Computed values

We ran r2SCAN with HSE06 band edges on a dysprosium substitutional on copper in MgCuAs (space group P4/nmm) (in the growth limit that most favours this defect) (remark: further charges may be stable) and found that its charge-state +2 formation energy (EF at the VB maximum) is 3.91 eV, its charge-state +1 formation energy (EF at the VB maximum) is 4.10 eV and its charge-state 0 formation energy (EF at the VB maximum) is 4.32 eV.
We ran r2SCAN with HSE06 band edges on the O vacancy (VO) in Ti₂O(PO₄)₂ (space group P-1) (Wyckoff 2i, x = 0.13, y = 0.78, z = 0.98, growth conditions giving the defect its lowest formation energy) and found that its charge-state 0 formation energy (EF at the VB maximum) is 1.23 eV.
When a substitutional O impurity at the As site (OAs) in Cd₂Sn₂AsP₃ (space group C2) (optimal growth conditions for forming the defect) is calculated with r2SCAN+rVV10 with HSE06 band edges (remark: further charges may be stable), the charge-state +1 formation energy (EF at the VB maximum) is 1.29 eV, the charge-state 0 formation energy (EF at the VB maximum) is 2.13 eV, the charge-state -1 formation energy (EF at the VB maximum) is 2.81 eV and the charge-state -2 formation energy (EF at the VB maximum) is 4.62 eV.
When Sn on In's site in AgCdInSe3 (space group Cm) (in the growth that favours it most) is calculated with r2SCAN+rVV10 with HSE06 band edges, the charge-state +1 formation energy (EF at the VB maximum) is -0.07 eV, the charge-state 0 formation energy (EF at the VB maximum) is 0.66 eV and the charge-state -1 formation energy (EF at the VB maximum) is 1.93 eV.